Nb2AlC MAX phase by r2SCAN meta-GGA → mean interband ε2 from 800 to 2500 nm 20
Ti3FeRu4 (space group P4/mmm) by r2SCAN meta-GGA → mean interband ε2 from 800 to 2500 nm 19